Computed values

With r²SCAN+rVV10, we obtain for Te(10-10) (P3_121)/La2Zr2O7(110) (Fd-3m) a work of separation of 0.289 J m-2, a shortest interfacial contact distance of 2.82 Å and an interface dipole potential of 0.154 eV.
Calculations on Fe(NH3)2C2O4 (C2/c) with r²SCAN+U+rVV10 and HSE06 yield a static dielectric constant of 4.0.